Simulation summary

Task: estimate the HSEsol result for monoclinic K2CuIn3Se6 (C2/c, No. 15).
Answer: volume of the conventional unit cell 2760 Å³, number of formula units Z 8 and volume per atom 28.75 Å³

Task: estimate the PBE+D4 result for hcp gold.
Answer: unit cell volume 34.70 Å³ and number of atoms in the cell 2

Q: What does r2SCAN+rVV10 give for monoclinic Ba2N2I (C2/c, No. 15)?
A: The unit cell volume is 534.6 Å³ and the number of formula units Z is 4.

Q: What does SG4 give for ScY2AlO6 (C2/m)?
A: The conventional cell volume is 223.4 Å³ and the number of atoms in the cell is 20.

Task: estimate the SOGGA result for monoclinic In4NSbPAs (Cm, No. 8).
Answer: unit cell volume 395.5 Å³ and number of formula units Z 2

Task: estimate the DFT-r2SCAN result for orthorhombic nickel diphosphide (Pnnm, No. 58).
Answer: unit-cell volume (Z = 2) 82.32 Å³ and volume per atom 13.72 Å³

Task: estimate the r2SCAN+rVV10 result for La2MgPtSe5 (P21).
Answer: unit-cell volume (18 atoms) 442.8 Å³

Task: estimate the LAK result for tetragonal Sc2TiNbGe2 (P-4m2, No. 115).
Answer: unit cell volume (6 atoms) 115.8 Å³